| compound | space group | system | functional | (+/0) thermodynamic transition level above the valence band edge [eV] | (+/0) thermodynamic transition level below the conduction band edge [eV] | (0/-) thermodynamic transition level above the valence band edge [eV] | (0/-) thermodynamic transition level below the conduction band edge [eV] |
|---|---|---|---|---|---|---|---|
| Y2ZnS4 | Pnma | Zr on Y's site, site 4a at 0 0 0 | r²SCAN with HSE06 band edges | 2.44 | 0.94 | 3.18 | 0.20 |